Calculated properties

Li$_{5}$Ni$_{4}$FeO$_{10}$ (C2/m) was studied in r2SCAN+U, where its first-neighbor distance r(Ni–O) equals 1.90 Å, its first-neighbor distance r(Fe–O) equals 2.00 Å and its first-neighbor distance r(Li–O) equals 2.06 Å.

the SrSnS$_{3}$ (100) surface (Pnma) (terminated by S over Sr, from the bulk band edges) was studied in r²SCAN, where its surface IP equals 6.12 eV.

Fe$_{4}$SnSe$_{3}$S$_{2}$ (P4/nmm) was studied in r2SCAN+rVV10, where its calculated density equals 5.03 g cm⁻³, its energy above the convex hull of competing phases equals 36 meV atom⁻¹, its cohesive energy (E$_{coh}$) equals 4.17 eV per atom and its electronic DOS g(E$_{F}$) equals 0.07 per eV per atom.

BaCa(BO$_{3}$)F (Cm) was studied in r²SCAN, where its elastic tensor component C$_{11}$ equals 123 GPa, its elastic tensor component C$_{12}$ equals 55.0 GPa, its elastic tensor component C$_{13}$ equals 49.3 GPa, its elastic tensor component C$_{22}$ equals 154 GPa, its elastic tensor component C$_{23}$ equals 45.5 GPa and its elastic tensor component C$_{33}$ equals 128 GPa.

Within r2SCAN+rVV10 with HSE06 band edges, Al (111) on top of CaMg$_{2}$As$_{2}$ (0001) (remark: this method failed a lab check: a barrier's change between two metals on one substrate) is found to have a φ$_{Bn}$ of 1.33 eV and a φ$_{Bp}$ of 0.515 eV.

Within GGA-PBEsol, ordered Ta$_{2.5}$Nb$_{0.5}$S$_{4}$ (Pm) (P = 1.5 GPa) is found to have a computed band-gap energy of 0.00 eV.

Within r²SCAN, HfNi$_{2}$Zn (P6$_{3}$/mmc) is found to have a mean net atomic charge of Hf from Bader analysis of 1.66 e, a mean net atomic charge of Ni from Bader analysis of -0.83 e and a mean net atomic charge of Zn from Bader analysis of 0.00 e.

Zr3ON (R-3) was studied in r²SCAN, where its ε$_{2}$^inter(3 eV) equals 12 and its ε$_{2}$^inter(5 eV) equals 7.9.